[r2SCAN with HSE06 band edges] larnite (C2S), V_Si, growth conditions giving the lowest defect formation energy (remark: further charges may be stable): E_form at the VBM (q = -4) = 15.60 eV
[r2SCAN+rVV10 with HSE06 band edges] As4Ba2Sr3 (P2_1/c, #14), Si_As, lattice site 4e (0.0, 0.11, 0.61), growth environment where the defect forms most readily: E_form at the VBM (q = -1) = 1.12 eV
[r2SCAN with HSE06 band edges] 4H-silicon carbide, Ru_i, growth conditions giving the lowest defect formation energy: E_form at the VBM (q = +2) = 4.96 eV, E_form at the VBM (q = +1) = 7.16 eV, E_form at the VBM (q = 0) = 9.38 eV, E_form at the VBM (q = -1) = 11.62 eV, E_form at the VBM (q = -2) = 14.21 eV
[r2SCAN+rVV10 with HSE06 band edges] Al2BiSb (I-42d, #122), V_Bi, growth conditions giving the lowest defect formation energy (remark: further charges may be stable): E_form at the VBM (q = -3) = 5.13 eV
[r2SCAN with HSE06 band edges] Ca4N4Ti (P-1, #2), V_Ca, Wyckoff 2i, x = 0.26, y = 0.77, z = 0.52, growth conditions giving the defect its lowest formation energy: E_form at the VBM (q = +1) = 3.71 eV, E_form at the VBM (q = -1) = 4.69 eV, E_form at the VBM (q = -2) = 5.41 eV
[r2SCAN with HSE06 band edges] ordered In0.25Ga0.75N (Cm, No. 8), Dy atom occupying an In lattice site, in equilibrium with the phases into which the crystal would decompose: E_form at the VBM (q = 0) = 1.19 eV
[r2SCAN with HSE06 band edges] tetragonal AGS, Ag_Ga, growth conditions giving the lowest defect formation energy: E_form at the VBM (q = -2) = 3.46 eV
[r2SCAN with HSE06 band edges] BaN10Si7 (Pc, #7), K_Ba, growth conditions giving the lowest defect formation energy (remark: further charges may be stable): E_form at the VBM (q = 0) = 1.71 eV, E_form at the VBM (q = -1) = 2.75 eV
[r2SCAN with HSE06 band edges] KCu3Te2 (C2/m), Zn on Cu's site, site 4i at 0.09 0 0.41, in the growth that favours it most: E_form at the VBM (q = +1) = 0.49 eV, E_form at the VBM (q = 0) = 1.22 eV, E_form at the VBM (q = -1) = 2.06 eV
[r2SCAN with HSE06 band edges] K3P6N11 (P4132), interstitial H, in the growth that favours it most: E_form at the VBM (q = +1) = -1.28 eV, E_form at the VBM (q = -1) = 4.74 eV
[r2SCAN with HSE06 band edges] CuMg2GaSe4 (I-42m), Mn on Mg's site, in the growth that favours it most: E_form at the VBM (q = -1) = 2.65 eV
[r2SCAN with HSE06 band edges] LiCl·H2O (Cmcm, #63), Li_i, growth conditions giving the lowest defect formation energy (remark: further charges may be stable): E_form at the VBM (q = +1) = -2.34 eV
[r2SCAN with HSE06 band edges] silicon-I, N_Si, growth conditions giving the lowest defect formation energy (remark: further charges may be stable): E_form at the VBM (q = 0) = 3.70 eV, E_form at the VBM (q = -1) = 4.63 eV
[r2SCAN with HSE06 band edges] Ag2PSe3 (P212121), Br on Se's site, site 4a at 0.24 0.2 0.79, in the growth that favours it most: E_form at the VBM (q = +1) = 0.61 eV, E_form at the VBM (q = -1) = 2.16 eV
[r2SCAN with HSE06 band edges] MgGeO3 (magnesium metagermanate) (Pbca, #61), Mg_i, growth conditions giving the lowest defect formation energy: E_form at the VBM (q = +2) = -3.78 eV, E_form at the VBM (q = 0) = 4.24 eV
[r2SCAN+rVV10 with HSE06 band edges] zinc-blende indium(III) antimonide, Sn_In, growth conditions giving the lowest defect formation energy (remark: further charges may be stable): E_form at the VBM (q = +1) = -0.13 eV, E_form at the VBM (q = 0) = 0.23 eV
[r2SCAN with HSE06 band edges] Al7N8Sc (Cm, #8), Al_i, growth conditions giving the lowest defect formation energy: E_form at the VBM (q = +1) = 3.47 eV, E_form at the VBM (q = 0) = 7.81 eV, E_form at the VBM (q = -2) = 17.90 eV, E_form at the VBM (q = -3) = 23.73 eV
[r2SCAN with HSE06 band edges] AlCuS4Zn2 (I-42m, #121), Si_Al, growth conditions giving the lowest defect formation energy: E_form at the VBM (q = +1) = -0.85 eV, E_form at the VBM (q = -1) = 4.48 eV
[r2SCAN+rVV10 with HSE06 band edges] In3Sc2Se6Y (C2/m, #12), Zr_Sc, growth conditions giving the lowest defect formation energy: E_form at the VBM (q = +1) = 0.21 eV, E_form at the VBM (q = 0) = 0.51 eV
[r2SCAN with HSE06 band edges] SrAs2O6 (P-31m), O vacancy, in the growth that favours it most: E_form at the VBM (q = +2) = -3.69 eV, E_form at the VBM (q = +1) = -0.64 eV, E_form at the VBM (q = 0) = 2.46 eV, E_form at the VBM (q = -1) = 6.91 eV, E_form at the VBM (q = -2) = 11.68 eV
[r2SCAN with HSE06 band edges] β-gallia, C_O, Wyckoff 4i, x = 0.5, y = 0, z = 0.76, growth conditions giving the defect its lowest formation energy (remark: further charges may be stable): E_form at the VBM (q = -2) = 12.10 eV
[r2SCAN with HSE06 band edges] BaSbO(BO3) (Pnma), Si on B's site, in the growth that favours it most: E_form at the VBM (q = +1) = -0.57 eV, E_form at the VBM (q = 0) = 2.08 eV, E_form at the VBM (q = -1) = 6.64 eV
[r2SCAN with HSE06 band edges] chalcopyrite CuAlS2 (I-42d), Al on S's site, in the growth that favours it most: E_form at the VBM (q = +2) = 2.63 eV, E_form at the VBM (q = +1) = 3.18 eV, E_form at the VBM (q = 0) = 4.66 eV, E_form at the VBM (q = -1) = 7.02 eV, E_form at the VBM (q = -2) = 10.06 eV, E_form at the VBM (q = -3) = 13.98 eV
[r2SCAN with HSE06 band edges] löllingite (iron diarsenide), H_i, growth conditions giving the lowest defect formation energy (remark: further charges may be stable): E_form at the VBM (q = +1) = 0.69 eV